Simulation summary

r²SCAN with spin–orbit coupling run on Y3AlC3 [Pmma], electrons (remark: The undoped crystal's own electrons and holes change the coefficient by 10 μV/K or more up to 10²¹ per cm³ at 300 K, up to 10²¹ at 600 K and up to 10²¹ at 900 K, and the second set's often at heavier doping and lower temperature too. Those values, of which some even have their sign reversed, hang on the overlap, and on giving electrons and holes the same relaxation time. r2SCAN can close a real gap. HSE06 gives these bands no gap) finished: Seebeck coefficient at 600 K (doping 1e+19 per cm³) = 1 μV/K, Seebeck coefficient at 600 K (doping 1e+20 per cm³) = 1 μV/K, Seebeck coefficient at 600 K (doping 1e+21 per cm³) = 4 μV/K